compound; space group; theory; result
PrInSn2; No. 123; GGA-PBEsol; "mean linear thermal expansion coefficient at 300 K (full QHA, PBEsol) 17.9 ppm/°C; magnitude ratio of negative to positive mode contributions to the CTE at 300 K (PBEsol) 0.0 %; mean linear CTE mismatch vs 21 × 10⁻⁶/K at 300 K (PBEsol) 4.8 ppm/°C"
SrAs2O6; No. 162; PBEsol, fully quasi-harmonic; mean linear thermal expansion coefficient at 300 K (full QHA, PBEsol) 6.3 ppm/°C